First-principles data

KP<sub>3</sub>I<sub>4</sub> in P-1 / r2SCAN+rVV10 / unit cell volume (16 atoms): 555.8 Å³
K2CdZnF6 in Fm-3m / DFT-PBEsol / unit-cell volume: 598.6 Å³ / number of formula units Z: 4
ordered Mg<sub>0.4</sub>Cd<sub>0.6</sub>S in R-3m / PET-OMAD-S+D3(BJ) (machine-learned potential) / unit cell volume (hexagonal axes, 30 atoms): 545.1 Å³
ordered Sn<sub>0.25</sub>Si<sub>0.75</sub> in P-4m2 / DFT-PBEsol / volume of the unit cell: 92.99 Å³ / number of atoms in the cell: 4 / volume per atom: 23.25 Å³
Rh2RuNbH in P4/mmm / DFT-r2SCAN / unit cell volume: 59.90 Å³ / number of atoms in the cell: 5
MnVSb<sub>2</sub>O<sub>8</sub> in Cmmm / DFT-r2SCAN / cell volume: 264.6 Å³ / number of atoms in the cell: 24
Ti<sub>2</sub>RuCu in P2<sub>1</sub>/m / PET-OMat-S (machine-learned potential) / unit cell volume: 119.0 Å³ / number of atoms in the cell: 8
Sc<sub>14</sub>HfZr in Amm2 / DFT-r2SCAN / volume of the unit cell: 786.6 Å³ / number of formula units Z: 2
Zr<sub>2</sub>ScIr<sub>6</sub>Co<sub>3</sub> in C2/m / DFT-PBEsol / cell volume: 341.2 Å³ / number of formula units Z: 2
Mg5Zn in P4/mmm / DFT-PBEsol / cell volume V: 125.2 Å³ / number of atoms in the cell: 6
AgPt<sub>2</sub>Se<sub>3</sub> in P-3m1 / r2SCAN+rVV10 / cell volume V (Z = 2): 244.1 Å³
LiCrOF<sub>3</sub> in P2<sub>1</sub> / PBE+U / unit cell volume (12 atoms): 142.2 Å³
LaAg<sub>2</sub>InO<sub>4</sub> in P-3m1 / SevenNet-0 (machine-learned potential) / unit cell volume (8 atoms): 141.9 Å³
ordered AuBr<sub>1.5</sub>Cl<sub>0.5</sub> in Pm / rVV10 / cell volume: 170.6 Å³ / number of atoms in the cell: 6 / volume per atom: 28.44 Å³
In<sub>3</sub>AlP<sub>2</sub>As<sub>2</sub> in Cm / DFT-PBEsol / volume of the unit cell (16 atoms): 406.0 Å³ / volume per atom: 25.37 Å³
CuAlTe2 in I-42d / PET-OMAD-S (machine-learned potential) / unit cell volume (Z = 4): 431.6 Å³ / volume per atom: 26.98 Å³
Na2ZnSiSe4 in I-42m / DFT-r2SCAN / cell volume (16 atoms): 363.7 Å³
BaMgPd<sub>2</sub>In<sub>2</sub> in P-3m1 / DFT-PBEsol / unit cell volume: 143.6 Å³ / number of atoms in the cell: 6 / volume per atom: 23.93 Å³
Co4SmB in P6/mmm / DFT-r2SCAN / unit cell volume (12 atoms): 150.1 Å³
La<sub>4</sub>Ti<sub>3</sub>O<sub>12</sub> in P2<sub>1</sub>/c / DFT-r2SCAN / volume of the unit cell (38 atoms): 501.2 Å³
SeCl<sub>4</sub> in C2/c / DFT-PBEsol / unit cell volume (Z = 16): 2406 Å³
MgHfN<sub>2</sub> in R-3m / r2SCAN+rVV10 / unit-cell volume (hexagonal axes): 132.8 Å³ / number of atoms in the cell: 12 / volume per atom: 11.07 Å³
NaLa<sub>2</sub>Ta<sub>3</sub>O<sub>11</sub> in Pn-3 / DFT-r2SCAN / unit cell volume (Z = 4): 889.4 Å³
BaAg<sub>2</sub>Se<sub>2</sub> in P-3m1 / r2SCAN+rVV10 / unit cell volume (Z = 1): 130.9 Å³
FrK<sub>2</sub>TaO<sub>4</sub> in I-42m / HISS / unit cell volume: 352.9 Å³ / number of atoms in the cell: 16 / volume per atom: 22.06 Å³
Ta<sub>2</sub>CS in R-3m / DFT-PBEsol / volume of the unit cell (hexagonal axes, 12 atoms): 161.7 Å³
HfNb5N6 in P-6m2 / DFT-PBEsol / cell volume V (Z = 1): 126.7 Å³
Y<sub>2</sub>WMoB<sub>8</sub> in Pmc2<sub>1</sub> / DFT-r2SCAN / unit cell volume: 254.2 Å³ / number of formula units Z: 2
TlCuZrTe<sub>2</sub>Se in Cmcm / r2SCAN+rVV10 / unit-cell volume (24 atoms): 625.4 Å³
NiRu3Ga4 in Im-3m / r2SCAN+rVV10 / cell volume: 208.3 Å³ / number of formula units Z: 2
BeS in P4/nmm / SCAN+rVV10 / cell volume V: 63.70 Å³ / number of atoms in the cell: 4
ScCoIr2B2 in Cccm / DFT-PBEsol / cell volume V (Z = 4): 285.1 Å³